Simulation summary

formula & symmetry & functional & result \\
\hline
ErMnNi4 & F-43m & r2SCAN & ε$_{2}$ at 3 eV excluding the intraband (Drude) term 10; ε$_{2}$ at 5 eV excluding the intraband (Drude) term 7.4 \\
rhombohedral Au$_{4}$GeP$_{10}$ & #160 & r2SCAN & ε$_{2}$ at 0.5 eV excluding the intraband (Drude) term 1.3; ε$_{2}$ at 0.75 eV excluding the intraband (Drude) term 5.7; ε$_{2}$ at 1 eV excluding the intraband (Drude) term 3.8; ε$_{2}$ at 1.25 eV excluding the intraband (Drude) term 9.4; ε$_{2}$ at 1.5 eV excluding the intraband (Drude) term 14; ε$_{2}$ at 2 eV excluding the intraband (Drude) term 13 \\
rhombohedral BaPtAl$_{2}$ & #166 & r2SCAN & ε$_{2}$ at 3 eV excluding the intraband (Drude) term 4.3; ε$_{2}$ at 5 eV excluding the intraband (Drude) term 6.5 \\
Ba2In15Sn2 & R-3m & r2SCAN & ε$_{2}$ at 0.5 eV excluding the intraband (Drude) term 231; ε$_{2}$ at 0.75 eV excluding the intraband (Drude) term 129; ε$_{2}$ at 1 eV excluding the intraband (Drude) term 78; ε$_{2}$ at 1.25 eV excluding the intraband (Drude) term 53; ε$_{2}$ at 1.5 eV excluding the intraband (Drude) term 39; ε$_{2}$ at 2 eV excluding the intraband (Drude) term 24 \\
Ni2PdZn8 & Cmmm & r2SCAN & ε$_{2}$ at 3 eV excluding the intraband (Drude) term 13; ε$_{2}$ at 5 eV excluding the intraband (Drude) term 6.5 \\
Ba2MgAg4Al3 & P-4m2 & r2SCAN & ε$_{2}$ at 3 eV excluding the intraband (Drude) term 5.5; ε$_{2}$ at 5 eV excluding the intraband (Drude) term 4.5 \\
orthorhombic LuNiGe$_{3}$ & #65 & r2SCAN & ε$_{2}$ at 0.5 eV excluding the intraband (Drude) term 32; ε$_{2}$ at 0.75 eV excluding the intraband (Drude) term 28; ε$_{2}$ at 1 eV excluding the intraband (Drude) term 22; ε$_{2}$ at 1.25 eV excluding the intraband (Drude) term 26; ε$_{2}$ at 1.5 eV excluding the intraband (Drude) term 26; ε$_{2}$ at 2 eV excluding the intraband (Drude) term 22 \\
orthorhombic MgPt$_{5}$ & #65 & r2SCAN & ε$_{2}$ at 3 eV excluding the intraband (Drude) term 13; ε$_{2}$ at 5 eV excluding the intraband (Drude) term 4.5 \\
orthorhombic Y$_{2}$SbSe & #59 & r²SCAN+rVV10 & ε$_{2}$ at 3 eV excluding the intraband (Drude) term 8.6; ε$_{2}$ at 5 eV excluding the intraband (Drude) term 8.0 \\
trigonal LiY$_{3}$Rh$_{2}$ & #164 & r2SCAN & ε$_{2}$ at 3 eV excluding the intraband (Drude) term 8.9; ε$_{2}$ at 5 eV excluding the intraband (Drude) term 9.4 \\
monoclinic PdNTe & #14 & r²SCAN+rVV10 & ε$_{2}$ at 3 eV excluding the intraband (Drude) term 4.8; ε$_{2}$ at 5 eV excluding the intraband (Drude) term 5.1 \\
Ti3RuPd4 & P4/mmm & r2SCAN & ε$_{2}$ at 0.5 eV excluding the intraband (Drude) term 51; ε$_{2}$ at 0.75 eV excluding the intraband (Drude) term 22; ε$_{2}$ at 1 eV excluding the intraband (Drude) term 14; ε$_{2}$ at 1.25 eV excluding the intraband (Drude) term 13; ε$_{2}$ at 1.5 eV excluding the intraband (Drude) term 19; ε$_{2}$ at 2 eV excluding the intraband (Drude) term 25 \\
tetragonal BaAg$_{2}$Bi$_{2}$ & #139 & r²SCAN+rVV10 & ε$_{2}$ at 3 eV excluding the intraband (Drude) term 12; ε$_{2}$ at 5 eV excluding the intraband (Drude) term 6.8 \\
Y6In2O & Fm-3m & r2SCAN & ε$_{2}$ at 3 eV excluding the intraband (Drude) term 7.2; ε$_{2}$ at 5 eV excluding the intraband (Drude) term 9.9 \\
tetragonal BaFe$_{2}$P$_{2}$ & #139 & r2SCAN & ε$_{2}$ at 3 eV excluding the intraband (Drude) term 7.0; ε$_{2}$ at 5 eV excluding the intraband (Drude) term 8.0 \\
tetragonal PdPt$_{15}$Cu$_{4}$ & #123 & r2SCAN & ε$_{2}$ at 3 eV excluding the intraband (Drude) term 10; ε$_{2}$ at 5 eV excluding the intraband (Drude) term 4.4 \\
Mg2NiAu & P4/mmm & r2SCAN & ε$_{2}$ at 0.5 eV excluding the intraband (Drude) term 39; ε$_{2}$ at 0.75 eV excluding the intraband (Drude) term 17; ε$_{2}$ at 1 eV excluding the intraband (Drude) term 14; ε$_{2}$ at 1.25 eV excluding the intraband (Drude) term 16; ε$_{2}$ at 1.5 eV excluding the intraband (Drude) term 19; ε$_{2}$ at 2 eV excluding the intraband (Drude) term 18 \\
monoclinic La$_{2}$AgAu & #11 & r2SCAN & ε$_{2}$ at 3 eV excluding the intraband (Drude) term 5.4; ε$_{2}$ at 5 eV excluding the intraband (Drude) term 4.8 \\
tetragonal ordered Hf$_{0.5}$Ti$_{1.5}$As & #107 & r2SCAN & ε$_{2}$ at 0.5 eV excluding the intraband (Drude) term 49; ε$_{2}$ at 0.75 eV excluding the intraband (Drude) term 33; ε$_{2}$ at 1 eV excluding the intraband (Drude) term 32; ε$_{2}$ at 1.25 eV excluding the intraband (Drude) term 35; ε$_{2}$ at 1.5 eV excluding the intraband (Drude) term 27; ε$_{2}$ at 2 eV excluding the intraband (Drude) term 18 \\
tetragonal Sr$_{2}$Ir$_{3}$AgGe$_{4}$ & #115 & r2SCAN & ε$_{2}$ at 0.5 eV excluding the intraband (Drude) term 89; ε$_{2}$ at 0.75 eV excluding the intraband (Drude) term 61; ε$_{2}$ at 1 eV excluding the intraband (Drude) term 40; ε$_{2}$ at 1.25 eV excluding the intraband (Drude) term 31; ε$_{2}$ at 1.5 eV excluding the intraband (Drude) term 22; ε$_{2}$ at 2 eV excluding the intraband (Drude) term 10 \\
rhombohedral Hf$_{2}$Mn$_{3}$Ni & #166 & r2SCAN & ε$_{2}$ at 0.5 eV excluding the intraband (Drude) term 38; ε$_{2}$ at 0.75 eV excluding the intraband (Drude) term 53; ε$_{2}$ at 1 eV excluding the intraband (Drude) term 36; ε$_{2}$ at 1.25 eV excluding the intraband (Drude) term 31; ε$_{2}$ at 1.5 eV excluding the intraband (Drude) term 27; ε$_{2}$ at 2 eV excluding the intraband (Drude) term 27 \\
monoclinic ordered Hf$_{0.5}$Ti$_{1.5}$N & #12 & r2SCAN & ε$_{2}$ at 3 eV excluding the intraband (Drude) term 13; ε$_{2}$ at 5 eV excluding the intraband (Drude) term 7.7 \\
B2 PrZn & - & r2SCAN & ε$_{2}$ at 0.5 eV excluding the intraband (Drude) term 27; ε$_{2}$ at 0.75 eV excluding the intraband (Drude) term 24; ε$_{2}$ at 1 eV excluding the intraband (Drude) term 23; ε$_{2}$ at 1.25 eV excluding the intraband (Drude) term 29; ε$_{2}$ at 1.5 eV excluding the intraband (Drude) term 29; ε$_{2}$ at 2 eV excluding the intraband (Drude) term 20 \\
orthorhombic Zr$_{3}$NiPt$_{2}$ZnGa$_{2}$ & #38 & r2SCAN & ε$_{2}$ at 0.5 eV excluding the intraband (Drude) term 24; ε$_{2}$ at 0.75 eV excluding the intraband (Drude) term 23; ε$_{2}$ at 1 eV excluding the intraband (Drude) term 29; ε$_{2}$ at 1.25 eV excluding the intraband (Drude) term 27; ε$_{2}$ at 1.5 eV excluding the intraband (Drude) term 29; ε$_{2}$ at 2 eV excluding the intraband (Drude) term 28 \\